Simulation summary

Task: estimate the r2SCAN+U result for Fe(TeO₃)F [P2₁/c, monoclinic].
Answer: vibrational free energy (50 K) 62 meV/atom, vibrational free energy (100 K) 60 meV/atom, vibrational free energy (200 K) 50 meV/atom, vibrational free energy (298 K) 32 meV/atom, vibrational free energy (600 K) -60 meV/atom and vibrational free energy (1000 K) -239 meV/atom

Task: estimate the r2SCAN meta-GGA result for Ti₆O [P3̄1c, trigonal].
Answer: vibrational free energy (50 K) 48 meV/atom, vibrational free energy (100 K) 46 meV/atom, vibrational free energy (200 K) 35 meV/atom, vibrational free energy (298 K) 15 meV/atom, vibrational free energy (600 K) -87 meV/atom and vibrational free energy (1000 K) -279 meV/atom

Task: estimate the r2SCAN meta-GGA result for Sr4Al6O12Te [I-43m].
Answer: vibrational free energy (50 K) 74 meV/atom, vibrational free energy (100 K) 71 meV/atom, vibrational free energy (200 K) 60 meV/atom, vibrational free energy (298 K) 42 meV/atom, vibrational free energy (600 K) -49 meV/atom and vibrational free energy (1000 K) -223 meV/atom

Task: estimate the r2SCAN meta-GGA result for Pt₅ZnAs [P4/mmm, tetragonal].
Answer: vibrational free energy (50 K) 22 meV/atom, vibrational free energy (100 K) 16 meV/atom, vibrational free energy (200 K) -10 meV/atom, vibrational free energy (298 K) -47 meV/atom, vibrational free energy (600 K) -204 meV/atom and vibrational free energy (1000 K) -474 meV/atom

Q: What does r2SCAN meta-GGA give for Cu₂GeS₃ [Cmc2₁, orthorhombic]?
A: The vibrational free energy (50 K) is 38 meV/atom, the vibrational free energy (100 K) is 35 meV/atom, the vibrational free energy (200 K) is 18 meV/atom, the vibrational free energy (298 K) is -9 meV/atom, the vibrational free energy (600 K) is -132 meV/atom and the vibrational free energy (1000 K) is -355 meV/atom.

Task: estimate the r2SCAN meta-GGA result for BiRhO₃ [R3c, rhombohedral].
Answer: vibrational free energy (50 K) 58 meV/atom, vibrational free energy (100 K) 56 meV/atom, vibrational free energy (200 K) 45 meV/atom, vibrational free energy (298 K) 26 meV/atom, vibrational free energy (600 K) -70 meV/atom and vibrational free energy (1000 K) -254 meV/atom